GGA-PBEsol gives Ti5C4O in R-3m, rhombohedral an elastic constant C33 of 454.8 GPa, an elastic constant C44 of 167.7 GPa, a Poisson's ratio (Hill average) of 0.221, a longitudinal speed of sound in a polycrystal of 9.730 km/s, a transverse speed of sound in a polycrystal of 5.821 km/s and an elastic Debye temperature of 894.0 K.

r²SCAN gives EuPdSbO6 in P-31c, trigonal an effective density of valence states at 300 K of 2.1e+20 per cm³, a distance to the next valence band of its spin of 0.00 eV and a distance to the valence top of the other spin of 0.18 eV.

r²SCAN+rVV10 predicts that C13H13N3OS in P2_1, monoclinic has a mean electron mass of 3.30 electron masses.

r²SCAN predicts that CaCu2O4 in Pbcm, orthorhombic has an energy above hull of 24 meV/atom, a cohesive energy of 4.51 eV/atom and a density of 4.81 g/cm³.